Simulation summary

DFT (r2SCAN) predicts that orthorhombic CmSeCl [Pnma] has a conduction-band effective mass of 0.81 m0.